- amorphous HfO2 with a crystalline Ti3Os overlayer, with 4.5 interfacial O atoms per nm²: r2SCAN (remark: a learned potential made the glass) separated-electrode WF 4.224 eV, unrelaxed W_ad 4.007 J/m2
- rhombohedral Ga2ZrI6 (space group R-3, No. 148): r²SCAN+rVV10 u_rms,∥c(Ga, 298 K) 0.229 angstrom, u_rms,⊥c(Ga, 298 K) 0.171 angstrom, u_rms,∥c(Zr, 298 K) 0.142 angstrom, u_rms,⊥c(Zr, 298 K) 0.129 angstrom, u_rms,∥c(I, 298 K) 0.157 angstrom, u_rms,⊥c(I, 298 K) 0.164 angstrom
- Heusler Ru2MnSi, Si 2p core-level photoemission, reference: silicon, in space group 227: r2SCAN Fermi-level-referenced binding energy (BE) 99.66 eV, BE shift 0.87 eV, initial-state term of the binding energy shift ΔE_B 0.94 eV, screening contribution to the core-level shift -0.07 eV
- MoPt2-type WPt2: r2SCAN W rms displacement from equilibrium along a, ⟨u_a²⟩^(1/2), at 298 K 0.059 angstrom, RMS atomic displacement (W, b axis, 298 K) 0.048 angstrom, u_rms,∥c(W, 298 K) 0.053 angstrom, Pt rms displacement from equilibrium along a, ⟨u_a²⟩^(1/2), at 298 K 0.055 angstrom, RMS atomic displacement (Pt, b axis, 298 K) 0.054 angstrom, u_rms,∥c(Pt, 298 K) 0.051 angstrom